Simulation summary

CuF$_{6}$Rh [R-3]
functional: r2SCAN meta-GGA
bulk-to-shear modulus ratio: 1.44
longitudinal wave speed c$_{L}$: 4.56 km/s
transverse sound velocity: 2.74 km/s
mean sound speed: 3.03 km/s
characteristic Debye temperature Θ: 400 K
minimum phonon thermal conductivity: 1.1 W/(m·K)